Calculated properties

| Compound | Space group | Theory | Result |
|---|---|---|---|
| EuCo4C | P6/mmm, hexagonal | PBE+U | volume of the unit cell 151.0 Å³; number of atoms in the cell 12 |
| β-Sb2Te3 | C2/m | PBE+D3(BJ) | volume of the unit cell (20 atoms) 616.8 Å³ |
| HfZr3S4O4 | Cmmm | GGA-PBE | volume of the unit cell (24 atoms) 415.7 Å³ |
| nitratine (NaNO3) | - | SevenNet-0 (machine-learned potential) | volume of the unit cell (hexagonal axes, 30 atoms) 391.2 Å³; volume per atom 13.04 Å³ |
| SrCdOsO4 | I4mm, tetragonal | GGA-PBEsol | volume of the unit cell 184.2 Å³; number of atoms in the cell 14; volume per atom 13.16 Å³ |
| WIr3 | Pm-3m, cubic | HSE | volume of the unit cell (4 atoms) 57.46 Å³ |
| ReAg | Cmmm | r²SCAN | volume of the unit cell (4 atoms) 63.28 Å³; volume per atom 15.82 Å³ |
| Li5Fe3O8 | F222, orthorhombic | r²SCAN+U | volume of the unit cell 553.6 Å³; number of atoms in the cell 64; volume per atom 8.650 Å³ |